| compound | symmetry | functional | result |
|---|---|---|---|
| SnSiC2 | P63mc | PBE | unit cell volume (8 atoms) 106.8 Å³ |
| CdHg3S4 | P-43m, cubic | PBEsol | unit cell volume 202.8 Å³; number of formula units Z 1 |
| GaAl2AsP2 | Imm2, orthorhombic | r²SCAN | unit cell volume (Z = 2) 254.7 Å³ |
| NiAgPd2Al2 | P3m1, trigonal | r²SCAN | unit cell volume 85.18 Å³; number of formula units Z 1 |
| B2 ScAl | Pm-3m | r²SCAN0 | unit cell volume 37.92 Å³; number of formula units Z 1; volume per atom 18.96 Å³ |
| Cd3Hg5Zn2Te10 | P1, triclinic | PET-OMAD-S (machine-learned potential) | unit cell volume (20 atoms) 661.4 Å³ |
| Ti2AgAl3 | Cmmm | r²SCAN+SOC | unit cell volume (12 atoms) 192.4 Å³ |
| Tl2GaTiCl6 | P-1, triclinic | r²SCAN+U+rVV10 | unit cell volume (10 atoms) 271.1 Å³ |